Computed values

[r2SCAN meta-GGA] BaZn5Ga7 [Imm2]: colour CIELAB (L*) = 92, colour CIELAB (a*) = 0.00, colour CIELAB (b*) = -1, colour CIELAB (C*) = 1